Computed values

BiSr3O6 (space group R-3, No. 148) was studied in r2SCAN, where its net magnetic moment equals 1.0 μB/formula unit.

Within r2SCAN, Co6WTi (space group Fm-3m, No. 225) is found to have a net moment per formula unit of 3.66 μB.

CrAl (space group Pm-3m) was studied in r2SCAN-L, where its magnetic moment equals 0.00 μB per formula unit.

Within PBEsol, MgPtBe2 (space group Cmcm) is found to have a total magnetic moment per formula unit of 0.00 μB.

Within PBE, AuCrO2 (space group R-3m) (remark: other calculations of this phase find no net moment) is found to have a magnetic moment of 3.0 μB per formula unit.

Within r2SCAN+rVV10, PbSnTe4 (space group P-3m1) is found to have a magnetic moment of 0.00 μB/formula unit.

WZnLuLiO6 (space group P2_1, No. 4) was studied in r2SCANh, where its magnetic moment equals 0.00 μB per formula unit.

Ag2LuLa (space group Fm-3m, No. 225) was studied in r2SCAN, where its total magnetic moment per formula unit equals 0.00 μB.

MoRb2Cl4Br2 (space group I4/mmm, No. 139) was studied in PBEsol (remark: another spin order may be lower), where its net magnetic moment equals 2.00 μB/formula unit.

PdSbPo (space group Pca21) was studied in r2SCAN+rVV10, where its magnetic moment per formula unit equals 0.00 μB.

KLiPtS3 (space group Cmcm) was studied in r2SCAN, where its magnetic moment equals 0.00 μB per formula unit.

Within r2SCAN, Zn3Lu2P4 (space group P6_3/mmc, No. 194) is found to have a net magnetic moment of 0.00 μB/formula unit.

Within PBE, Cu2Na2TeO6 (space group C2/m, No. 12) is found to have a magnetic moment per formula unit of 0.00 μB.

IrCuTe2 (space group R-3m, No. 166) was studied in r2SCAN+rVV10, where its magnetic moment equals 0.00 μB per formula unit.

Ta5Na2N8 (space group P2/c, No. 13) was studied in r2SCAN, where its magnetic moment equals 0.00 μB per formula unit.

VCdO3 (space group Cmcm, No. 63) was studied in PBE0 (remark: other calculations of this phase find no net moment), where its magnetic moment equals 1.0 μB/formula unit.

NpNaCsTe3 (space group P2_1/m, No. 11) was studied in r2SCAN+rVV10, where its magnetic moment per formula unit equals 0.00 μB.

Within r2SCAN, RhGdLaTe3 (space group Cmcm, No. 63) is found to have a net moment of 0.00 μB/formula unit.

Within WC, AlAgCo2 (space group Fmmm, No. 69) (remark: another spin order may be lower) is found to have a total magnetic moment per formula unit of 2.27 μB.

Within r2SCAN+rVV10, InAcLa2 (space group Cmcm, No. 63) (remark: the magnetic order is undecided) is found to have a net magnetic moment of 0.6 μB per formula unit.

Pt3Mn2ZrSb3 (space group C222, No. 21) was studied in r2SCAN, where its magnetic moment equals 9.0 μB per formula unit.

Within r2SCAN, Zn3Na2SiAs4 (space group Pm, No. 6) is found to have a net moment of 0.00 μB/formula unit.

Ti3BeB4C (space group P-6m2) was studied in r2SCAN, where its total magnetic moment equals 0.00 μB per formula unit.

Within r2SCAN+rVV10, Hf2LaNaO6 (space group Fm-3m, No. 225) is found to have a total spin moment per formula unit of 0.00 μB.

VZr4Ca23O32 (space group Cmmm, No. 65) was studied in r2SCAN0 (remark: the magnetic order is undecided), where its net moment equals 3.0 μB/formula unit.

VTaO4 (space group F222) was studied in r2SCAN (remark: not the ground state), where its net moment equals 0.00 μB per formula unit.

ZnPd6Co (space group P4/mmm, No. 123) was studied in r2SCAN, where its total spin moment per formula unit equals 3.45 μB.

LuIr2B2 (space group Fddd) was studied in r2SCAN, where its total magnetic moment equals 0.00 μB per formula unit.

CuZnTi4N3 (space group Cm) was studied in OFR2, where its magnetic moment equals 0.00 μB per formula unit.

Within r2SCAN, TiMnCaN3 (space group C2/m, No. 12) is found to have a magnetic moment per formula unit of 0.00 μB.

Within r2SCAN+rVV10, Hf3Ag4S8 (space group P4_332, No. 212) is found to have a net magnetic moment of 0.00 μB per formula unit.

FeOCl (space group P2/c, No. 13) was studied in PBE, where its total magnetic moment per formula unit equals 0.00 μB.